At the DFT-r2SCAN level, Co<sub>3</sub>GaGe<sub>2</sub> (space group No. 191) shows a states at the Fermi level per eV per atom of its element (Co 3d) of 0.49, a states at the Fermi level per eV per atom of its element (Ga 4s) of 0.029, a states at the Fermi level per eV per atom of its element (Ga 4p) of 0.050, a states at the Fermi level per eV per atom of its element (Ge 4s) of 0.013 and a states at the Fermi level per eV per atom of its element (Ge 4p) of 0.20.

According to DFT-r2SCAN, Ba<sub>2</sub>Ag<sub>3</sub>Ga<sub>5</sub> (space group No. 115) has a states at the Fermi level per eV per atom of its element (Ba 5d) of 0.46, a states at the Fermi level per eV per atom of its element (Ag 4d) of 0.055, a states at the Fermi level per eV per atom of its element (Ga 4s) of 0.058 and a states at the Fermi level per eV per atom of its element (Ga 4p) of 0.45.

At the DFT-r2SCAN level, NpBe<sub>13</sub> (space group No. 226) shows a states at the Fermi level per eV per atom of its element (Np 6d) of 0.46 and a states at the Fermi level per eV per atom of its element (Np 5f) of 0.37.

At the r2SCAN+U level, BiU3O4 (space group P4/mmm) shows a states at the Fermi level per eV per atom of its element (Bi 6s) of 0.008, a states at the Fermi level per eV per atom of its element (Bi 6p) of 0.45, a states at the Fermi level per eV per atom of its element (U 6d) of 0.091, a states at the Fermi level per eV per atom of its element (U 5f) of 0.69 and a states at the Fermi level per eV per atom of its element (O 2p) of 0.032.

According to r2SCAN+rVV10, La<sub>8</sub>SiP<sub>3</sub>Cl<sub>4</sub> (space group No. 166) has a states at the Fermi level per eV per atom of its element (La 5d) of 0.76, a states at the Fermi level per eV per atom of its element (La 4f) of 0.13, a states at the Fermi level per eV per atom of its element (Si 3p) of 0.10, a states at the Fermi level per eV per atom of its element (P 3p) of 0.047 and a states at the Fermi level per eV per atom of its element (Cl 3p) of 0.045.

According to DFT-r2SCAN, Sc<sub>3</sub>ZrGe<sub>2</sub>C<sub>2</sub> (space group No. 156) has a states at the Fermi level per eV per atom of its element (Sc 3d) of 0.21, a states at the Fermi level per eV per atom of its element (Zr 4d) of 0.40, a states at the Fermi level per eV per atom of its element (Ge 4s) of 0.016, a states at the Fermi level per eV per atom of its element (Ge 4p) of 0.25 and a states at the Fermi level per eV per atom of its element (C 2p) of 0.027.

At the DFT-r2SCAN level, Cr3NiAs4 (space group P2/m) shows a states at the Fermi level per eV per atom of its element (Cr 3d) of 0.26, a states at the Fermi level per eV per atom of its element (Ni 3d) of 0.25, a states at the Fermi level per eV per atom of its element (As 4s) of 0.017 and a states at the Fermi level per eV per atom of its element (As 4p) of 0.22.

At the DFT-r2SCAN level, CaMg<sub>4</sub>Sn<sub>5</sub> (space group No. 123) shows a states at the Fermi level per eV per atom of its element (Ca 3d) of 0.36, a states at the Fermi level per eV per atom of its element (Sn 5s) of 0.063 and a states at the Fermi level per eV per atom of its element (Sn 5p) of 0.55.

According to DFT-r2SCAN, FeNi<sub>14</sub>Ir (space group No. 38) has a states at the Fermi level per eV per atom of its element (Fe 3d) of 0.46, a states at the Fermi level per eV per atom of its element (Ni 3d) of 0.99 and a states at the Fermi level per eV per atom of its element (Ir 5d) of 0.59.

According to DFT-r2SCAN, MoZn<sub>2</sub>Al (space group No. 123) has a states at the Fermi level per eV per atom of its element (Mo 4d) of 1.31, a states at the Fermi level per eV per atom of its element (Zn 3d) of 0.013 and a states at the Fermi level per eV per atom of its element (Al 3p) of 0.18.

According to DFT-r2SCAN, Y<sub>3</sub>Mn<sub>2</sub>Ru<sub>4</sub> (space group No. 2) has a states at the Fermi level per eV per atom of its element (Y 4d) of 0.47, a states at the Fermi level per eV per atom of its element (Mn 3d) of 0.43 and a states at the Fermi level per eV per atom of its element (Ru 4d) of 0.77.

At the DFT-r2SCAN level, Ga<sub>3</sub>Sn<sub>5</sub> (space group No. 65) shows a states at the Fermi level per eV per atom of its element (Ga 4s) of 0.12, a states at the Fermi level per eV per atom of its element (Ga 4p) of 0.28, a states at the Fermi level per eV per atom of its element (Sn 5s) of 0.083 and a states at the Fermi level per eV per atom of its element (Sn 5p) of 0.38.

According to DFT-r2SCAN, YPt<sub>6</sub>Sb (space group No. 123) has a states at the Fermi level per eV per atom of its element (Y 4d) of 0.063, a states at the Fermi level per eV per atom of its element (Pt 5d) of 0.40, a states at the Fermi level per eV per atom of its element (Sb 5s) of 0.007 and a states at the Fermi level per eV per atom of its element (Sb 5p) of 0.23.

At the DFT-r2SCAN level, LaMg<sub>6</sub>Ag (space group No. 166) shows a states at the Fermi level per eV per atom of its element (La 5d) of 1.75, a states at the Fermi level per eV per atom of its element (La 4f) of 0.069 and a states at the Fermi level per eV per atom of its element (Ag 4d) of 0.022.

At the DFT-r2SCAN level, MgIr<sub>2</sub>Si (space group No. 225) shows a states at the Fermi level per eV per atom of its element (Ir 5d) of 0.31 and a states at the Fermi level per eV per atom of its element (Si 3p) of 0.11.

At the r2SCAN+U+rVV10 level, Cs3Fe2I8 (space group C2/m) shows a states at the Fermi level per eV per atom of its element (Fe 3d) of 0.65 and a states at the Fermi level per eV per atom of its element (I 5p) of 0.15.

At the DFT-r2SCAN level, Rb<sub>6</sub>SnF<sub>12</sub> (space group No. 148) shows a states at the Fermi level per eV per atom of its element (Sn 5s) of 0.00, a states at the Fermi level per eV per atom of its element (Sn 5p) of 0.00 and a states at the Fermi level per eV per atom of its element (F 2p) of 1.17.

At the DFT-r2SCAN level, LaTa2Al4 (space group I4/mmm) shows a states at the Fermi level per eV per atom of its element (La 5d) of 0.67, a states at the Fermi level per eV per atom of its element (La 4f) of 0.060, a states at the Fermi level per eV per atom of its element (Ta 5d) of 1.14 and a states at the Fermi level per eV per atom of its element (Al 3p) of 0.24.

According to DFT-r2SCAN, La<sub>2</sub>Au<sub>3</sub>Zn<sub>6</sub> (space group No. 189) has a states at the Fermi level per eV per atom of its element (La 5d) of 0.98, a states at the Fermi level per eV per atom of its element (La 4f) of 0.11, a states at the Fermi level per eV per atom of its element (Au 5d) of 0.063 and a states at the Fermi level per eV per atom of its element (Zn 3d) of 0.007.

At the DFT-r2SCAN level, Sr2Ag4AlSn3 (space group P-4m2) shows a states at the Fermi level per eV per atom of its element (Sr 4d) of 0.42, a states at the Fermi level per eV per atom of its element (Ag 4d) of 0.078, a states at the Fermi level per eV per atom of its element (Al 3p) of 0.47, a states at the Fermi level per eV per atom of its element (Sn 5s) of 0.039 and a states at the Fermi level per eV per atom of its element (Sn 5p) of 0.63.

At the DFT-r2SCAN level, La2Co2Te (space group P63/mmc) shows a states at the Fermi level per eV per atom of its element (La 5d) of 0.55, a states at the Fermi level per eV per atom of its element (La 4f) of 0.034, a states at the Fermi level per eV per atom of its element (Co 3d) of 0.23, a states at the Fermi level per eV per atom of its element (Te 5s) of 0.007 and a states at the Fermi level per eV per atom of its element (Te 5p) of 0.071.

According to DFT-r2SCAN, Sc<sub>10</sub>RuAl<sub>3</sub> (space group No. 194) has a states at the Fermi level per eV per atom of its element (Sc 3d) of 0.78, a states at the Fermi level per eV per atom of its element (Ru 4d) of 0.11 and a states at the Fermi level per eV per atom of its element (Al 3p) of 0.30.

At the DFT-r2SCAN level, Rh<sub>2</sub>HfGa (space group No. 139) shows a states at the Fermi level per eV per atom of its element (Rh 4d) of 0.20, a states at the Fermi level per eV per atom of its element (Hf 5d) of 0.25, a states at the Fermi level per eV per atom of its element (Ga 4s) of 0.014 and a states at the Fermi level per eV per atom of its element (Ga 4p) of 0.19.

According to DFT-r2SCAN, Rh<sub>5</sub>Ga<sub>2</sub>P (space group No. 55) has a states at the Fermi level per eV per atom of its element (Rh 4d) of 0.82, a states at the Fermi level per eV per atom of its element (Ga 4s) of 0.022, a states at the Fermi level per eV per atom of its element (Ga 4p) of 0.084 and a states at the Fermi level per eV per atom of its element (P 3p) of 0.15.

At the DFT-r2SCAN level, NiAgIn (space group No. 63) shows a states at the Fermi level per eV per atom of its element (Ni 3d) of 0.70, a states at the Fermi level per eV per atom of its element (Ag 4d) of 0.046, a states at the Fermi level per eV per atom of its element (In 5s) of 0.088 and a states at the Fermi level per eV per atom of its element (In 5p) of 0.36.

At the DFT-r2SCAN level, TiIr<sub>6</sub>Zn<sub>5</sub> (space group No. 65) shows a states at the Fermi level per eV per atom of its element (Ti 3d) of 0.30, a states at the Fermi level per eV per atom of its element (Ir 5d) of 0.47 and a states at the Fermi level per eV per atom of its element (Zn 3d) of 0.027.

According to DFT-r2SCAN, Ca<sub>13</sub>Pd<sub>2</sub> (space group No. 2) has a states at the Fermi level per eV per atom of its element (Ca 3d) of 0.70 and a states at the Fermi level per eV per atom of its element (Pd 4d) of 0.034.

At the DFT-r2SCAN level, Sr2Pt7O18 (space group P-1) shows a states at the Fermi level per eV per atom of its element (Sr 4d) of 0.029, a states at the Fermi level per eV per atom of its element (Pt 5d) of 0.25 and a states at the Fermi level per eV per atom of its element (O 2p) of 0.15.

According to DFT-r2SCAN, TbNiSi<sub>2</sub> (space group No. 63) has a states at the Fermi level per eV per atom of its element (Tb 5d) of 0.49, a states at the Fermi level per eV per atom of its element (Ni 3d) of 0.33 and a states at the Fermi level per eV per atom of its element (Si 3p) of 0.19.

At the DFT-r2SCAN level, Y<sub>3</sub>Co<sub>2</sub>Ni<sub>7</sub> (space group No. 166) shows a states at the Fermi level per eV per atom of its element (Y 4d) of 0.40, a states at the Fermi level per eV per atom of its element (Co 3d) of 1.37 and a states at the Fermi level per eV per atom of its element (Ni 3d) of 0.51.

According to r2SCAN+rVV10, Sr<sub>2</sub>Y<sub>2</sub>Bi<sub>2</sub>P (space group No. 139) has a states at the Fermi level per eV per atom of its element (Sr 4d) of 0.59, a states at the Fermi level per eV per atom of its element (Y 4d) of 1.21, a states at the Fermi level per eV per atom of its element (Bi 6s) of 0.025, a states at the Fermi level per eV per atom of its element (Bi 6p) of 0.063 and a states at the Fermi level per eV per atom of its element (P 3p) of 0.081.

According to DFT-r2SCAN, Ca<sub>2</sub>Au<sub>4</sub>ZnAl<sub>3</sub> (space group No. 115) has a states at the Fermi level per eV per atom of its element (Ca 3d) of 0.55, a states at the Fermi level per eV per atom of its element (Au 5d) of 0.092, a states at the Fermi level per eV per atom of its element (Zn 3d) of 0.009 and a states at the Fermi level per eV per atom of its element (Al 3p) of 0.61.